{"formula": "AgCd2AlO4", "sg": "I-42m, no. 121", "xc": "MACE-MPA-0 (machine-learned potential)", "unit-cell volume (16 atoms) [Å³]": 239.6}
{"formula": "Mn3V3O8", "sg": "C2/m, no. 12", "xc": "DFT-r2SCAN", "unit-cell volume (28 atoms) [Å³]": 304.9}
{"formula": "Mg2ScNbO6", "sg": "P4/mmm, no. 123", "xc": "DFT-PBEsol", "unit-cell volume (Z = 1) [Å³]": 124.3, "volume per atom [Å³]": 12.43}
{"formula": "K2C4N4IBr", "sg": "C2/m, no. 12", "xc": "DFT-r2SCAN", "unit-cell volume [Å³]": 583.1, "number of formula units Z": 2, "volume per atom [Å³]": 24.30}
{"formula": "Pt5Pd3", "sg": "R-3m", "xc": "BEEF-vdW", "unit-cell volume (hexagonal axes) [Å³]": 379.3, "number of formula units Z": 3}
{"formula": "ReSTe", "sg": "P63mc", "xc": "DFT (LDA)", "unit-cell volume [Å³]": 117.2, "number of atoms in the cell": 6}
{"formula": "Ta2VSiC4", "sg": "P3m1, no. 156", "xc": "DFT-PBEsol", "unit-cell volume [Å³]": 99.01, "number of atoms in the cell": 8}
{"formula": "CsMn3O4", "sg": "P-62c, no. 190", "xc": "r²SCAN+U", "unit-cell volume [Å³]": 291.5, "number of atoms in the cell": 16}
{"formula": "CdAl2PoTe3", "sg": "Cm", "xc": "HSE06+D3", "unit-cell volume (14 atoms) [Å³]": 435.1, "volume per atom [Å³]": 31.08}
{"formula": "tungstenite (WS2)", "sg": "P63/mmc, no. 194", "xc": "r²SCAN+D3(BJ)", "unit-cell volume [Å³]": 107.8, "number of formula units Z": 2}
{"formula": "Be2CdPbSe4", "sg": "I-4, no. 82", "xc": "PET-OMat-S (machine-learned potential)", "unit-cell volume (Z = 2) [Å³]": 389.8}
{"formula": "Cd3MgO4", "sg": "Cmmm, no. 65", "xc": "DFT-PBEsol", "unit-cell volume [Å³]": 195.4, "number of atoms in the cell": 16}
{"formula": "MoSe2", "sg": "P21/m, no. 11", "xc": "DFT (LDA)", "unit-cell volume [Å³]": 240.1, "number of atoms in the cell": 12}
{"formula": "CsKTe2", "sg": "P-62m, no. 189", "xc": "r²SCAN+rVV10", "unit-cell volume [Å³]": 576.4, "number of formula units Z": 3}
{"formula": "RhPtPd2Ga2", "sg": "Pmc21", "xc": "DFT-r2SCAN", "unit-cell volume [Å³]": 173.4, "number of formula units Z": 2}
{"formula": "BaBiS3", "sg": "Pm-3m, no. 221", "xc": "TM", "unit-cell volume (Z = 1) [Å³]": 139.0}